Calculated properties

amorphous Nb2O5, Ru on Nb's site, mean over sites, Fermi level at the valence band's top, against hcp Ru and bcc Nb | r²SCAN (remark: the same calculation in HSE06 failed its lab check; a learned potential made the glass) | formation energy of the defect with charge +1: 5.78 eV | formation energy of the defect with charge 0: 7.09 eV | formation energy of the defect with charge -1: 9.13 eV | formation energy of the defect with charge -2: 11.66 eV | formation energy of the defect with charge -3: 14.47 eV
In0.4O0.6 glass, B_In, mean over sites, Fermi level at the valence band's top, against α-rhombohedral B and tetragonal In | r²SCAN (remark: the same calculation in HSE06 failed its lab check; a learned potential made the glass) | formation energy of the defect with charge +1: -1.61 eV | formation energy of the defect with charge 0: -1.37 eV